{"compound": "trigonal Cd5HgS4Te2", "space_group": "P3m1", "method": "r²SCAN", "formation energy [eV/atom]": -0.60}
{"compound": "Pd3PtS4", "space_group": "P42/m", "method": "r2SCAN+SOC", "remark": "The undoped crystal's own electrons and holes change the coefficient by 10 μV/K or more up to 10¹⁹ per cm³ at 300 K, up to 10²⁰ at 600 K and up to 10²⁰ at 900 K, and the second set's often at heavier doping and lower temperature too. Those values, of which some even have their sign reversed, hang on the gap, and on giving electrons and holes the same relaxation time. r2SCAN usually makes a gap too narrow. HSE06 gives these bands a gap of 0.76 eV", "undoped Seebeck coefficient (a, 300 K) [μV/K]": -222, "undoped Seebeck coefficient (a, 600 K) [μV/K]": -192, "undoped Seebeck coefficient (a, 900 K) [μV/K]": -194, "undoped Seebeck coefficient (c, 300 K) [μV/K]": 225, "undoped Seebeck coefficient (c, 600 K) [μV/K]": 165, "undoped Seebeck coefficient (c, 900 K) [μV/K]": 110}
{"compound": "BaZrP2", "space_group": "R-3m", "method": "HSE", "formation energy [eV/atom]": -1.31}
{"compound": "monoclinic Al4GeO8", "space_group": "C2/m", "system": "N_{O} defect, 4i position, fractional coordinates 0.44, 0, 0.08", "method": "r2SCAN with HSE06 band edges", "remark": "further charges may be stable", "transition level above valence band (0/-1) [eV]": 2.90, "transition level below conduction band (0/-1) [eV]": 3.05}
{"compound": "PbGeSi4", "space_group": "P3m1", "method": "r²SCAN", "lowest optical phonon at the zone centre (negative if imaginary) [cm⁻¹]": 29.17}
{"compound": "orthorhombic Br5In2LiSn", "space_group": "Cmc21", "method": "r2SCAN+rVV10", "energy above hull [meV/atom]": 32, "cohesive energy [eV/atom]": 2.94, "density [g/cm³]": 4.57, "formation energy with spin-orbit coupling [eV/atom]": -0.958}
{"compound": "strontiofluorite (F2Sr)", "method": "AM05", "TO phonon at Γ [cm⁻¹]": 201, "measured": "zone-centre TO phonon 219 cm⁻¹ (infrared absorption maximum)"}
{"compound": "Rb2(OH)Br", "space_group": "P21/m", "system": "interstitial Br", "method": "HSE", "transition level above valence band (+1/0) [eV]": 1.88, "transition level below conduction band (+1/0) [eV]": 3.17, "transition level above valence band (0/-1) [eV]": 1.92, "transition level below conduction band (0/-1) [eV]": 3.13}
{"compound": "c-Si", "system": "Se_{Si}–Sn_{Si} complex", "method": "HSE", "transition level above valence band (+2/+1) [eV]": 0.61, "transition level below conduction band (+2/+1) [eV]": 0.54, "transition level above valence band (+1/0) [eV]": 0.95, "transition level below conduction band (+1/0) [eV]": 0.20}
{"compound": "MnSc2Se4", "space_group": "Fd-3m", "method": "r2SCAN+SOC", "magnetic anisotropy constant [MJ/m³]": 0.031, "magnetic anisotropy energy [meV per magnetic atom]": 0.033}
{"compound": "Ge21Se46S33 glass", "method": "r²SCAN", "remark": "a learned potential made the glass", "static dielectric constant": 6.497}
{"compound": "monoclinic BiO4Ru", "space_group": "P21/c", "method": "r²SCAN", "field gradient Vzz (Bi) [×10²¹ V/m²]": -17.3, "field gradient's asymmetry (Bi)": 0.57, "quadrupole coupling size (Bi) [MHz]": 176, "highest NQR line (Bi) [MHz]": 28.6, "field gradient Vzz (Ru) [×10²¹ V/m²]": 3.99, "field gradient's asymmetry (Ru)": 0.81}